Simulation summary

BaPbCl4 (space group No. 123) by r²SCAN+rVV10 => minimum Pb–Cl interatomic distance 3.04 Å, minimum Ba–Cl interatomic distance 3.13 Å
RbMnPuS3 (space group No. 63) by r²SCAN+rVV10 => minimum Mn–S interatomic distance 2.36 Å, minimum Pu–S interatomic distance 2.79 Å, minimum Rb–S interatomic distance 3.35 Å
Ag5ZnGa6 (space group No. 12) by DFT-r2SCAN => minimum Zn–Ga interatomic distance 2.74 Å, minimum Ag–Ga interatomic distance 2.76 Å
Ag2BiSbTe4 (space group No. 10) by r²SCAN+rVV10 => minimum Ag–Te interatomic distance 2.97 Å, minimum Sb–Te interatomic distance 3.09 Å, minimum Bi–Te interatomic distance 3.13 Å
Sr2Zn3In (space group Cm) by DFT-r2SCAN => shortest Zn–Zn distance 2.71 Å, minimum Zn–In interatomic distance 2.79 Å, minimum Sr–Zn interatomic distance 3.26 Å
Na2RuF6 (space group P42/mnm) by DFT-r2SCAN => minimum Ru–F interatomic distance 1.89 Å, minimum Na–F interatomic distance 2.23 Å
C6H16F2N2O6SU (space group P-1) by r²SCAN+rVV10 => minimum N–H interatomic distance 1.02 Å, minimum H–C interatomic distance 1.09 Å, minimum O–S interatomic distance 1.45 Å, minimum U–O interatomic distance 1.78 Å, minimum H–F interatomic distance 1.79 Å
Ag3AlF6 (space group P21/c) by DFT-r2SCAN => minimum Al–F interatomic distance 1.81 Å, minimum Ag–F interatomic distance 2.40 Å
CsMnRuCl6 (space group No. 149) by r²SCAN+U+rVV10 => minimum Ru–Cl interatomic distance 2.37 Å, minimum Mn–Cl interatomic distance 2.53 Å, minimum Cs–Cl interatomic distance 3.41 Å
LaYPd2As2 (space group No. 164) by DFT-r2SCAN => minimum Pd–As interatomic distance 2.52 Å, minimum Y–Pd interatomic distance 3.07 Å, minimum La–As interatomic distance 3.20 Å
BiScF6 (space group R-3) by DFT-r2SCAN => minimum Sc–F interatomic distance 2.02 Å, minimum Bi–F interatomic distance 2.27 Å
RbPrSeS (space group No. 160) by r²SCAN+rVV10 => minimum Pr–S interatomic distance 2.90 Å, minimum Pr–Se interatomic distance 2.99 Å, minimum Rb–S interatomic distance 3.37 Å
BaNiCo3O8 (space group No. 166) by DFT-r2SCAN => minimum Co–O interatomic distance 1.87 Å, minimum Ni–O interatomic distance 1.87 Å, minimum Ba–O interatomic distance 2.69 Å
ZrCoP (space group Pnma) by DFT-r2SCAN => minimum Co–P interatomic distance 2.28 Å, minimum Zr–P interatomic distance 2.66 Å
Ca4In5 (space group No. 194) by DFT-r2SCAN => shortest In–In distance 2.92 Å, minimum Ca–In interatomic distance 3.11 Å
NaPu2F9 (space group No. 9) by r²SCAN+U => minimum Pu–F interatomic distance 2.24 Å, minimum Na–F interatomic distance 2.33 Å